Computed values

barium metasilicate (BaSiO₃) (space group P2₁2₁2₁) | r²SCAN0, of the electrons alone, at long wavelengths | linear birefringence 0.004 | index of refraction (n) 1.638 [experiment: refractive index 1.67]